[revPBE] L12 MnPt3 (Pm-3m): total spin moment per formula unit = 4.24 μB
[r²SCAN] LiPS₄ (C2/m): total spin moment per formula unit = 0.00 μB
[r²SCAN] As₂CdSn₂ (I4₁/amd): total spin moment per formula unit = 0.00 μB
[r²SCAN+rVV10] Al₃LuSbSe₅ (P3̄1m): total spin moment per formula unit = 0.00 μB
[r²SCAN+rVV10] CuAu-type BiLi: total spin moment per formula unit = 0.00 μB
[r²SCAN] dicobalt silicide (P6̄2m): total spin moment per formula unit = 2.03 μB
[r²SCAN] Cu₇Ti (Fm3̄m): total spin moment per formula unit = 1.01 μB
[PBEsol] iron platinum (R3̄m): total spin moment per formula unit = 3.15 μB
[r²SCAN+rVV10] Sc5GeTe5 (C2/m): total spin moment per formula unit = 0.00 μB
[WC] CrF₆Ni (R3̄): total spin moment per formula unit = 0.00 μB
[r²SCANh] Be₇Cd₃₁S₄₀Tl₂ (P1): total spin moment per formula unit = 0.00 μB
[LAK] In₃Mn₂Ni (P4/mmm) (remark: another spin order may be lower): total spin moment per formula unit = 6.81 μB